DFT results

| compound | space group | theory | remark | magnetic moment [μB per formula unit] |
|---|---|---|---|---|
| orthorhombic Y$_2$Pt$_3$Si | Pmc2$_1$ | DFT-r2SCAN | - | 0.00 |
| monoclinic MgZnMn$_2$O$_4$ | Pm | r2SCAN+U | - | 0.00 |
| rhombohedral TbBr | R$\bar{3}$m | r2SCAN+D4 | 4f moments left out | 0.00 |
| ScZn2 | P63/mmc | DFT-r2SCAN | - | 0.00 |
| ZrO(C2O4) | Pnma | r2SCAN+rVV10 | - | 0.00 |
| hexagonal KNi$_2$SbTe$_2$ | P6$_3$/mmc | DFT-r2SCAN | - | 0.00 |
| orthorhombic Ta$_4$WGe$_3$B | Cmcm | DFT-PBE | - | 0.00 |
| monoclinic Hf$_3$Pd$_4$P$_4$ | Pm | DFT-r2SCAN | - | 0.00 |
| tetragonal Co$_5$Ir | P4/mmm | PBEsol+SOC | another spin order may be lower | 7.65 |
| AgNb2O6 | P21/c | DFT-r2SCAN | - | 0.00 |
| trigonal SrFeIrO$_6$ | P312 | DFT-r2SCAN | - | 0.00 |
| orthorhombic SrBiO$_3$ | Pnma | DFT-r2SCAN | - | 0.00 |
| monoclinic BiMnO$_3$ | C2/m | rev-vdW-DF2 | - | 0.00 |
| GeMoO4 | C2/m | DFT-r2SCAN | - | 0.00 |
| cubic CoAg$_3$ | Pm$\bar{3}$m | DFT-PBEsol | another spin order may be lower | 1.45 |
| trigonal ScCr$_3$As$_3$ | P3m1 | r2SCAN+rVV10 | - | 0.29 |
| orthorhombic Li$_2$Te·2H$_2$O | Cmmm | r2SCAN+rVV10 | - | 0.00 |
| monoclinic BaUMoO$_6$ | C2/c | r2SCAN+U | - | 0.00 |
| cubic HgSeS | P2$_1$3 | r2SCAN+rVV10 | - | 0.00 |
| Sr3MgTa2O9 | P-3m1 | DFT-r2SCAN | - | 0.00 |
| cristobalite-type BPO4 | I-4 | DFT-r2SCAN | - | 0.00 |
| tetragonal PtBe$_2$ | I4/mmm | DFT-r2SCAN | - | 0.00 |
| monoclinic Fe$_2$V(PO$_4$)$_3$ | C2/c | r2SCAN+U | - | 0.00 |
| rhombohedral InP$_3$ | R$\bar{3}$m | r2SCAN+rVV10 | - | 0.00 |